Q: What does DFT-r2SCAN give for monoclinic Pd7Gd3P4 in C2/m?
A: The energy above hull (E_hull) is 10 meV per atom, the cohesive energy is 4.92 eV atom⁻¹, the DOS at EF is 0.55 per eV per atom, the Sommerfeld constant without mass enhancement is 18.1 mJ/(mol K²) and the crystallographic density Dx is 9.43 g/cm³.

Task: estimate the DFT-r2SCAN result for hexagonal FeZr3Sc3Te2 in P-62m.
Answer: energy above hull (E_hull) 95 meV per atom, cohesive energy 4.81 eV atom⁻¹, DOS at EF 0.72 per eV per atom, Sommerfeld constant without mass enhancement 15.21 mJ/(mol K²), crystallographic density Dx 6.24 g/cm³ and formation energy per atom including spin-orbit coupling -0.543 eV atom⁻¹

Task: estimate the DFT-r2SCAN result for Sc2Co3Ru in P63/mmc.
Answer: energy above hull (E_hull) 6 meV per atom, cohesive energy 5.07 eV atom⁻¹, DOS at EF 0.81 per eV per atom, Sommerfeld constant without mass enhancement 11.46 mJ/(mol K²) and crystallographic density Dx 7.10 g/cm³

Q: What does DFT-r2SCAN give for La2Pd3PtSn2 in P3m1?
A: The energy above hull (E_hull) is 38 meV per atom, the cohesive energy is 4.96 eV atom⁻¹, the DOS at EF is 0.60 per eV per atom, the Sommerfeld constant without mass enhancement is 11.20 mJ/(mol K²), the crystallographic density Dx is 9.63 g/cm³ and the formation energy per atom including spin-orbit coupling is -0.906 eV atom⁻¹.

Task: estimate the DFT-r2SCAN result for CaPd2Sb in R-3m.
Answer: energy above hull (E_hull) 63 meV per atom, cohesive energy 3.98 eV atom⁻¹, DOS at EF 0.44 per eV per atom, Sommerfeld constant without mass enhancement 4.16 mJ/(mol K²), crystallographic density Dx 7.18 g/cm³ and formation energy per atom including spin-orbit coupling -0.766 eV atom⁻¹

Task: estimate the DFT-r2SCAN result for tetragonal Al2Co9Ta in P4/mmm.
Answer: energy above hull (E_hull) 84 meV per atom, cohesive energy 4.98 eV atom⁻¹, DOS at EF 0.59 per eV per atom, Sommerfeld constant without mass enhancement 16.7 mJ/(mol K²), crystallographic density Dx 9.02 g/cm³ and formation energy per atom including spin-orbit coupling -0.174 eV atom⁻¹

Task: estimate the DFT-r2SCAN result for Li8Rh4O11 in P1.
Answer: energy above hull (E_hull) 51 meV per atom, cohesive energy 4.39 eV atom⁻¹, DOS at EF 0.24 per eV per atom, Sommerfeld constant without mass enhancement 13.1 mJ/(mol K²) and crystallographic density Dx 5.07 g/cm³

Q: What does DFT-r2SCAN give for orthorhombic IrNiTa in Cmcm?
A: The energy above hull (E_hull) is 40 meV per atom, the cohesive energy is 7.09 eV atom⁻¹, the DOS at EF is 0.53 per eV per atom, the Sommerfeld constant without mass enhancement is 3.78 mJ/(mol K²), the crystallographic density Dx is 16.26 g/cm³ and the formation energy per atom including spin-orbit coupling is -0.518 eV atom⁻¹.

Task: estimate the DFT-r2SCAN result for Y2ScGaC in P4/mmm.
Answer: energy above hull (E_hull) 19 meV per atom, cohesive energy 5.19 eV atom⁻¹, DOS at EF 0.13 per eV per atom, Sommerfeld constant without mass enhancement 1.50 mJ/(mol K²) and crystallographic density Dx 4.77 g/cm³

Q: What does DFT-r2SCAN give for orthorhombic Ga2Rh5Sb in Pbam?
A: The energy above hull (E_hull) is 21 meV per atom, the cohesive energy is 4.91 eV atom⁻¹, the DOS at EF is 0.70 per eV per atom, the Sommerfeld constant without mass enhancement is 13.28 mJ/(mol K²), the crystallographic density Dx is 10.94 g/cm³ and the formation energy per atom including spin-orbit coupling is -0.479 eV atom⁻¹.

Task: estimate the DFT-r2SCAN result for La2Ni3Si in P63/mmc.
Answer: energy above hull (E_hull) 78 meV per atom, cohesive energy 4.87 eV atom⁻¹, DOS at EF 0.62 per eV per atom, Sommerfeld constant without mass enhancement 8.82 mJ/(mol K²) and crystallographic density Dx 7.82 g/cm³

Task: estimate the DFT-r2SCAN result for orthorhombic Au5Pt5Sr2 in Pmmm.
Answer: energy above hull (E_hull) 0.0 meV per atom, cohesive energy 4.65 eV atom⁻¹, DOS at EF 0.38 per eV per atom, Sommerfeld constant without mass enhancement 10.7 mJ/(mol K²), crystallographic density Dx 14.86 g/cm³ and formation energy per atom including spin-orbit coupling -0.550 eV atom⁻¹

Task: estimate the DFT-r2SCAN result for tetragonal CuLaAsF in P4/nmm.
Answer: energy above hull (E_hull) 0.0 meV per atom, cohesive energy 5.06 eV atom⁻¹, DOS at EF 0.03 per eV per atom, Sommerfeld constant without mass enhancement 0.32 mJ/(mol K²) and crystallographic density Dx 7.06 g/cm³

Task: estimate the DFT-r2SCAN result for tetragonal Ga4Pt3CoY2 in P-4m2.
Answer: energy above hull (E_hull) 46 meV per atom, cohesive energy 5.03 eV atom⁻¹, DOS at EF 0.58 per eV per atom, Sommerfeld constant without mass enhancement 13.6 mJ/(mol K²), crystallographic density Dx 10.21 g/cm³ and formation energy per atom including spin-orbit coupling -0.880 eV atom⁻¹

Task: estimate the DFT-r2SCAN result for tetragonal GaPd4Sr2Si3 in P-4m2.
Answer: energy above hull (E_hull) 20 meV per atom, cohesive energy 4.43 eV atom⁻¹, DOS at EF 0.49 per eV per atom, Sommerfeld constant without mass enhancement 11.5 mJ/(mol K²) and crystallographic density Dx 6.67 g/cm³

Q: What does DFT-r2SCAN give for tetragonal Cu4IrNi4 in I4/mmm?
A: The energy above hull (E_hull) is 83 meV per atom, the cohesive energy is 4.51 eV atom⁻¹, the DOS at EF is 1.06 per eV per atom, the Sommerfeld constant without mass enhancement is 22.50 mJ/(mol K²), the crystallographic density Dx is 11.04 g/cm³ and the formation energy per atom including spin-orbit coupling is 0.072 eV atom⁻¹.